Computed values

At the r2SCAN level, Cu8AlSi2 [Immm] shows a unit cell volume (Z = 2) of 269.7 Å³ and a volume per atom of 12.26 Å³.

According to PBEsol, PdAu2In [Fm-3m] has a unit cell volume (16 atoms) of 274.3 Å³ and a volume per atom of 17.14 Å³.

At the PBE level, Fe2CoAl [P4/mmm] shows a unit cell volume (Z = 1) of 47.71 Å³ and a volume per atom of 11.93 Å³.

According to PET-OMAD-S (machine-learned potential), disilicon carbide [Fd-3m] has a unit cell volume of 527.2 Å³ and a number of atoms in the cell of 48.

According to PBE, LaScAl2O6 [P4/mmm] has a unit cell volume (Z = 1) of 103.4 Å³.

At the r2SCAN level, MoRh2Cu [Pmmm] shows a unit cell volume of 54.56 Å³ and a number of formula units Z of 1.

At the HISS level, Ba2CaMoO6 [C2/m] shows a unit cell volume (20 atoms) of 289.9 Å³ and a volume per atom of 14.50 Å³.

At the PBEsol level, ilmenite-type zinc metasilicate [R-3] shows a unit cell volume (hexagonal axes, Z = 6) of 271.0 Å³ and a volume per atom of 9.033 Å³.

At the HSE06 level, InGa5AlP7 [R3m] shows a unit cell volume (hexagonal axes) of 887.9 Å³ and a number of formula units Z of 3.

According to r²SCAN+SOC, nickel monoaluminide [P213] has a unit cell volume of 95.93 Å³ and a number of formula units Z of 4.

At the r2SCAN level, CaPt2ZnGa [I-4m2] shows a unit cell volume (10 atoms) of 187.2 Å³.

At the r2SCAN level, Lu2MgNiCd [Cmcm] shows a unit cell volume of 435.0 Å³, a number of atoms in the cell of 20 and a volume per atom of 21.75 Å³.

According to PBEsol, MnFe4Co3 [Pm] has a unit cell volume (Z = 1) of 88.70 Å³.

According to r2SCAN, HgSi2O4 [F-43m] has a unit cell volume of 420.6 Å³ and a number of atoms in the cell of 28.

According to PBE, TaHfC2 [P-6m2] has a unit cell volume of 47.38 Å³, a number of atoms in the cell of 4 and a volume per atom of 11.84 Å³.

At the MACE-MPA-0 (machine-learned potential) level, IrPt [P4/mmm] shows a unit cell volume (Z = 1) of 29.82 Å³.

At the rVV10 level, YBiSe2F2 [Pm] shows a unit cell volume (Z = 1) of 127.1 Å³.

At the r²SCAN+U level, Mo31O45(SO3) [R3] shows a unit cell volume (hexagonal axes) of 2892 Å³ and a number of atoms in the cell of 240.

At the r2SCAN level, Ca2PbUO6 [R3] shows a unit cell volume (hexagonal axes, Z = 3) of 471.0 Å³.

At the r²SCAN+rVV10 level, ordered Cs0.5Rb0.5Cl [P4/mmm] shows a unit cell volume (8 atoms) of 253.9 Å³.

According to PET-MAD-S 1.6 (machine-learned potential), MgIn2PbCl6 [R3] has a unit cell volume (hexagonal axes) of 876.5 Å³ and a number of atoms in the cell of 30.

According to r2SCAN, ordered SrPb2Te0.5Se2.5 [C2] has a unit cell volume (24 atoms) of 744.6 Å³ and a volume per atom of 31.03 Å³.

At the r2SCAN level, V5GaSb2 [I4/mcm] shows a unit cell volume of 521.9 Å³ and a number of formula units Z of 4.

At the PET-MAD-S 1.6 (machine-learned potential) level, CuPAs2 [I-42d] shows a unit cell volume (16 atoms) of 318.8 Å³.

According to r²SCAN+U, CoAsO4 [Cmmm] has a unit cell volume of 106.7 Å³ and a number of formula units Z of 2.

At the OFR2 level, WMo3Ru4 [P-6m2] shows a unit cell volume of 115.6 Å³ and a number of atoms in the cell of 8.

According to PBE, CuAu-I Ga0.5Al0.5As has a unit cell volume of 94.60 Å³ and a number of atoms in the cell of 4.

According to EAM (force field), Mo3Ag [P2/m] has a unit cell volume (4 atoms) of 65.62 Å³.

At the r2SCAN level, Cs2CaSe2 [Ibam] shows a unit cell volume (Z = 4) of 845.4 Å³.

According to PBEsol, bismuth scandate [R3c] has a unit cell volume (hexagonal axes, Z = 6) of 405.4 Å³ and a volume per atom of 13.51 Å³.

According to r2SCAN, SnGe7 [P-43m] has a unit cell volume of 194.6 Å³, a number of formula units Z of 1 and a volume per atom of 24.32 Å³.

At the r²SCAN+rVV10 level, NaBe2(BO3)Cl2 [R32] shows a unit cell volume (hexagonal axes, 27 atoms) of 396.1 Å³.